According to PET-MAD-S 1.6 (machine-learned potential), Ti6Ga2C (space group P4/mmm) (-2% uniaxial strain along [001]) has a softest optical mode frequency at q = 0 (negative if unstable) of 131.3 1/cm.

According to r2SCAN+rVV10, Tl4Bi2S5 (space group Pnma) has a mean atoms-in-molecules (AIM) charge on Tl of 0.54 e, a mean atoms-in-molecules (AIM) charge on Bi of 1.34 e and a mean atoms-in-molecules (AIM) charge on S of -0.97 e.

At the DFT (r2SCAN) level, tetragonal EuPt₂H₆ (space group P4/mmm, no. 123) shows a Fermi-level density of states of 0.27 per eV per atom.

According to DFT (r2SCAN), Mn3Ni (space group P63/mmc) has an enthalpy of formation of -0.12 eV atom⁻¹.

According to DFT (r2SCAN), the Li_Mg defect in orthorhombic MgHf₂In₃ (space group Cmmm, no. 65) (1 in 6) has a length of lattice vector a of 4.180 angstrom, a b of 13.66 angstrom, a cell length c of 4.458 angstrom, an average nearest-neighbor distance at the 12-coordinate dopant site of 3.085 angstrom and a change in average atomic volume of -0.461 %.

At the hybrid DFT (HSE06) level, a randomly mixed alloy of ZnGe₀.₆₄₃Si₀.₃₅₇As₂ (space group I4̄2d, no. 122) shows an Eg to the CB edge at the BZ-boundary k-point (0.5, 0.5, 0) of 1.51 eV.

According to hybrid DFT (HSE06), trigonal Ta₂CN (space group P3m1, no. 156) (-3% biaxial strain in the (0001) plane) has a V/N of 12.9 Å³ per atom.

At the DFT (PBEsol) level, D03 Cu₃Al (+2% uniaxial strain along [001]) shows a softest optical mode frequency at q = 0 (negative if unstable) of 158.8 1/cm.

According to r2SCAN+rVV10, tetragonal Zn₂PI (space group I4̄2d, no. 122) has a mass density of 4.75 g/cm3, an energy above the lowest-energy combination of other phases of -7 meV atom⁻¹ and a cohesive energy of 2.52 eV atom⁻¹.

At the PBEsol + spin-orbit coupling level, D022 HfAl₃ shows a ρ (I ∥ a) at 300 K of 9.8 μΩ cm and a c-axis resistivity at 300 K of 11 μΩ cm.

At the v2-sregTM level, the tetragonal Mg₄LaIr₂ (001) surface (space group P4₂/mnm, no. 136) (10.0 Å film) shows a density of states N(E) averaged over approximately EF ± 0.2 eV of 0.458 states/eV per atom.

According to DFT (r2SCAN), tetragonal Gd₂MoO₆ (space group I4̄2m, no. 121) has a hull distance of 77 meV atom⁻¹, a cohesive energy of 6.48 eV atom⁻¹ and a mass density of 6.33 g/cm3.

According to DFT (r2SCAN), PbNb2O6 (space group R3) has a hull distance of 0.0 meV atom⁻¹, a cohesive energy of 6.24 eV atom⁻¹, a mass density of 6.57 g/cm3 and a formation energy with SOC of -2.568 eV atom⁻¹. In the lab, PbNb2O6 (phase not stated) shows a density of 6.6 g/cm³ (298 K).

At the DFT (r2SCAN) level, triclinic PON (space group P1, no. 1) shows an electron effective mass of 0.85 mₑ.

At the revPBE+D3 level, θ-Fe₄Al₁₃ shows an enthalpy of formation of -0.34 eV atom⁻¹.

At the r2SCAN+rVV10 level, Ac2NI2Cl (space group Ibam) shows an rms displacement of I along the a axis at 298 K of 0.140 angstrom, a r.m.s. amplitude of vibration of iodine parallel to the b axis at 298 K of 0.116 angstrom, a u_rms of I along c at 298 K of 0.118 angstrom, an rms displacement of Cl along the a axis at 298 K of 0.099 angstrom, a r.m.s. amplitude of vibration of chlorine parallel to the b axis at 298 K of 0.133 angstrom and a u_rms of Cl along c at 298 K of 0.094 angstrom.

According to r2SCAN + spin-orbit coupling, valence-band holes in half-Heusler YAuPb (remark: The undoped crystal's own electrons and holes change the coefficient by 10 μV/K or more up to 10²⁰ per cm³ at 300 K, up to 10²⁰ at 600 K and up to 10²⁰ at 900 K, and the second set's often at heavier doping and lower temperature too. Those values, of which some even have their sign reversed, hang on the overlap, and on giving electrons and holes the same relaxation time. r2SCAN can close a real gap. HSE06 gives these bands no gap) has a peak τ-scaled power factor σS²/τ at 300 K of 2.2 ×10¹⁰ W/(m K² s), a peak τ-scaled power factor σS²/τ at 600 K of 7.6 ×10¹⁰ W/(m K² s) and a peak τ-scaled power factor σS²/τ at 900 K of 16 ×10¹⁰ W/(m K² s).

At the DFT (r2SCAN) level, monoclinic NiAuBi₃ (space group P2₁/m, no. 11) (+6.75% shear strain between [010] and [001]) shows a density of states N(E) averaged over approximately EF ± 0.2 eV of 0.421 states/eV per atom, a strain energy of 3.437 meV atom⁻¹ and a shear stress component of 0.723 GPa.

At the DFT (r2SCAN) level, tetragonal Ba₂CdAl₇ (space group P4̄m2, no. 115) shows a V/N of 24.1 Å³ per atom.

At the r2SCAN+rVV10 shifted to the HSE06 gap level, triclinic CsRbSnTe₃ (space group P1̄, no. 2) shows a calculated absorption onset relative to the band gap of 0.18 eV, a photon energy at which the direct absorption coefficient reaches 10 μm⁻¹ of 2.33 eV, a linear absorption coefficient (direct transitions, 589 nm) of 6.6 per μm and a theoretical maximum power conversion efficiency of a 0.5 μm thick solar cell from direct absorption of 21.3 %.

According to DFT (r2SCAN), Te substituting for S (next to 4 Cd) in CdHgSSe (space group P3m1) (1 in 9) has a length of lattice vector a of 4.290 angstrom, a cell length c of 21.02 angstrom, an average nearest-neighbor distance at the 4-coordinate dopant site of 2.810 angstrom and a change in average atomic volume of 1.757 %.

At the DFT (r2SCAN) level, half-Heusler ScAuSn shows an electronic part of the relative permittivity (εel) of 18.2, an ε_ionic of 1.65, an optical index n of 4.27, a birefringence Δn of 0.000, a reflectance in the transparent region below the gap of 0.385 and an electronic polarizability of 13.7 Å³ per formula unit.

At the DFT (r2SCAN) level, rhombohedral Th₃PN₃ (space group R3̄, no. 148) shows an elastic constant C15 of -7.0 GPa.

At the DFT (r2SCAN) level, hexagonal Sc (space group P6₃/mmc, no. 194) shows an ε2 at 0.5 eV excluding the intraband (Drude) term of 45, an ε2 at 0.75 eV excluding the intraband (Drude) term of 35, an ε2 at 1 eV excluding the intraband (Drude) term of 28, an ε2 at 1.25 eV excluding the intraband (Drude) term of 27, an ε2 at 1.5 eV excluding the intraband (Drude) term of 22 and an ε2 at 2 eV excluding the intraband (Drude) term of 14.